Q: What does r²SCAN+rVV10 give for EuGeRbS<sub>4</sub> (P2<sub>1</sub>, No. 4)?
A: The states at the Fermi level is 0.30 per eV per atom.